Computed values

Crystal; Space group; System; Method; Work function [eV]
orthorhombic Sc₂TaRu₃(110) surface; Cmmm; top layer a half-occupied layer of Ru, then Sc, Ru and Ta; r²SCAN; 3.7